We ran HSE06 hybrid DFT on CdGaAlSSe$_{3}$ [P1] and found that its volume of the unit cell is 178.5 Å³ and its number of formula units Z is 1.
We ran PET-OMat-S (machine-learned potential) on InAl$_{5}$P$_{6}$ [P3m1] and found that its volume of the unit cell is 260.7 Å³ and its number of atoms in the cell is 12.